Calculated properties

LaFe₂AsN in Cmcm, orthorhombic by PBEsol+DMFT -> Sommerfeld coefficient 13.280 mJ/(mol K²)
Y₃Fe₂Cd in P4/mmm, tetragonal by PBEsol+DMFT -> Sommerfeld coefficient 52.068 mJ/(mol K²)
HfV₃N₂ in Amm2, orthorhombic, at the lattice parameters of HfZr₃N₂ by PBEsol+DMFT -> Sommerfeld coefficient 54.924 mJ/(mol K²)
RhNi₄ in I4/mmm, tetragonal, biaxially strained by +1% in the (001) plane by PBEsol+DMFT -> Sommerfeld coefficient 56.55 mJ/(mol K²)
Co3Al2Si in P4/mmm, (110) surface, 7.9 Å film by PBEsol+DMFT -> Sommerfeld coefficient 10.284 mJ/(mol K²)
Hf₃FeRh₂ in P4/mmm, tetragonal, biaxially strained by +2.4% in the (001) plane by PBEsol+DMFT -> Sommerfeld coefficient 20.988 mJ/(mol K²)
Fe₂PtGa₃ in P4/mmm, tetragonal by PBEsol+DMFT -> Sommerfeld coefficient 16.842 mJ/(mol K²)
Fe4STe3 in P4mm, +4.5% biaxial strain in the (001) plane, other dimensions held by PBEsol+DMFT -> Sommerfeld coefficient 62.304 mJ/(mol K²)